First-principles data

Crystal & Space group & Case & Theory & Result \\
\hline
ZrPtS$_{2}$Se$_{2}$ & P-3m1 & - & HSE06+D3(BJ) & lowest zone-centre optic mode frequency (negative when imaginary) 37.55 cm⁻¹ \\
Nb2Pd & I4/mcm & -2.4% biaxial strain in the (001) plane, other dimensions held & MACE-MPA-0 (machine-learned potential) & lowest zone-centre optic mode frequency (negative when imaginary) 88.64 cm⁻¹ \\
PtAgCu2 & P2/m & - & EAM (force field) & lowest zone-centre optic mode frequency (negative when imaginary) 64.76 cm⁻¹ \\
Mo$_{6}$Sn$_{2}$O & Fm-3m & - & PET-OMat-S (machine-learned potential) & lowest zone-centre optic mode frequency (negative when imaginary) 104.4 cm⁻¹ \\
Sr$_{2}$BiSbO$_{6}$ & R-3 & - & MACE-MPA-0 (machine-learned potential) & lowest zone-centre optic mode frequency (negative when imaginary) 62.99 cm⁻¹ \\
Cu$_{2}$IrMg & P4/mmm & - & r²SCAN & lowest zone-centre optic mode frequency (negative when imaginary) 159.5 cm⁻¹ \\
Nb6Mo & C2/m & - & MACE-MPA-0 (machine-learned potential) & lowest zone-centre optic mode frequency (negative when imaginary) 102.7 cm⁻¹ \\
ScTiNO$_{2}$ & I2$_{1}$2$_{1}$2$_{1}$ & - & GGA-PBEsol & lowest zone-centre optic mode frequency (negative when imaginary) -65.20 cm⁻¹; average high-frequency dielectric constant 8.377; mean long-wavelength refractive index 2.894 \\
AcSBr & P4/nmm & +2.4% uniaxial strain along [001], other dimensions held & r²SCAN & lowest zone-centre optic mode frequency (negative when imaginary) 52.49 cm⁻¹; average high-frequency dielectric constant 4.354; mean long-wavelength refractive index 2.087; optical anisotropy Δn (n$_{e}$ − n$_{o}$) -0.079 \\
BaLuIn2 & P4/mmm & - & GGA-PBEsol & lowest zone-centre optic mode frequency (negative when imaginary) 66.00 cm⁻¹ \\
PbSn & Pmna & - & r²SCAN & lowest zone-centre optic mode frequency (negative when imaginary) 10.86 cm⁻¹ \\
CaMgIn & P4/nmm & at 2 GPa & PET-OMat-S (machine-learned potential) & lowest zone-centre optic mode frequency (negative when imaginary) 72.33 cm⁻¹ \\